Calculated properties

With DFT (r2SCAN), we obtain for Mo₃Zn₂N (P4₁32) a reflectance (450 nm) of 51 %, a reflectance (550 nm) of 53 %, a reflectance (633 nm) of 54 % and a reflectance (650 nm) of 54 %.
Calculations on Ca₅Al₂Bi (I4/mcm) with DFT (r2SCAN) yield a net spin moment (with spin-orbit coupling) of 1.59 μB per formula unit.
With DFT (r2SCAN), we obtain for MgSc₅S₆ (C2/m) a unscreened plasma energy of free electrons of 3.76 eV, a least unscreened plasma energy over polarisations of 2.92 eV, a lowest plasmon of 2.60 eV, a width of clear window above plasmon of 1.26 eV, a plasmonic quality −ε1/ε2 at 633 nm of 2.1 and a sunlight absorbed by an opaque piece of 33 %.
Calculations on MgZr4Te8 (C2/m) with r²SCAN+rVV10 yield a field gradient Vzz (Mg) of -0.64 ×10²¹ V/m², a field gradient's asymmetry (Mg) of 0.03, a quadrupole coupling size (Mg) of 3.08 MHz and a highest NQR line (Mg) of 0.924 MHz.
Calculations on an ultrathin sheet of SnS₂ (isotropic in-plane strain of -1.2%) with DFT-LDA (remark: without LO-TO splitting) yield a highest zone-center phonon frequency of 369 cm-1.
With DFT (r2SCAN), we obtain for ZnTiF6 (R-3) an electronic permittivity of 2.54, an ionic permittivity of 6.06, a refractive index of 1.59, a birefringence of 0.015, a reflectance below the gap of 0.052 and an electronic polarisability of 8.38 Å³ per formula unit.
With OFR2, we obtain for PdAu₆Sn (I4/mmm) a formation energy of -0.10 eV/atom.
Calculations on p-type carriers in CuAsO₃ (R3̄) with r²SCAN with spin–orbit coupling (remark: The undoped crystal's own electrons and holes change the coefficient by 10 μV/K or more up to 10²¹ per cm³ at 300 K, up to 10²¹ at 600 K and up to 10²¹ at 900 K, and the second set's often at heavier doping and lower temperature too. Those values, of which some even have their sign reversed, hang on the overlap, and on giving electrons and holes the same relaxation time. r2SCAN can close a real gap. HSE06 gives these bands a gap of 0.80 eV; The holes are so heavy that they may hop rather than move in bands, which the calculation assumes) yield a Seebeck coefficient at 900 K (doping 1e+18 per cm³) of -66 μV/K, a Seebeck coefficient at 900 K (doping 1e+19 per cm³) of -66 μV/K, a Seebeck coefficient at 900 K (doping 1e+20 per cm³) of -67 μV/K and a Seebeck coefficient at 900 K (doping 1e+21 per cm³) of -66 μV/K.